First-principles data

formula, space group, experiment, functional, result
cubic thallium manganese chloride, -, -, r2SCAN+U+rVV10, average volume per atom 24.8 Å3/atom
Li2Pd3O7, P-1, -, r²SCAN, magnetic moment per atom 0.00 Bohr magnetons per atom
orthorhombic Zr4TiBi3, "Cmcm, #63", -, GGA-PBE, magnetic moment per atom 0.00 Bohr magnetons per atom
orthorhombic potassium tetrafluorogallate, "Cmcm, #63", -, r²SCAN, shear modulus 26 GPa; tensile modulus 68 GPa
rhombohedral ordered NiGe0.25Si0.75, "R3, #146", -, GGA-PBEsol, formation energy -0.42 eV/atom
cubic Ni6ZnSn, "Fm-3m, #225", -, r²SCAN, average volume per atom 11.9 Å3/atom
cubic Cs2AuSbCl6, "Fm-3m, #225", -, PET-OMat-S (machine-learned potential), formation energy -1.35 eV/atom
rhombohedral TlGdSe2, "R-3m, #166", TlGdSe2 (monoclinic): density = 7.13 g/cm³ (X-ray), r²SCAN, theoretical density 7.25 g/cm3; cohesive energy (E_coh) 4.37 eV/atom
orthorhombic Cu2Ge4SiSe7, "Imm2, #44", -, r²SCAN, mean effective mass m* of the heavier charge carrier 0.45 m_0
rhombohedral Cr3N2H, "R-3m, #166", -, GGA-PBE, theoretical density 6.65 g/cm3; energy relative to competing phases 42 meV/atom; cohesive energy (E_coh) 4.55 eV/atom; density of states at the Fermi level 0.72 per eV per atom
tetragonal ThPS, "P4/nmm, #129", -, r2SCAN+rVV10, theoretical density 7.64 g/cm3; energy relative to competing phases 15 meV/atom; cohesive energy (E_coh) 6.11 eV/atom; density of states at the Fermi level 0.31 per eV per atom
monoclinic Al(CO3)(OH), "Cc, #9", -, HSE06, average volume per atom 10.6 Å3/atom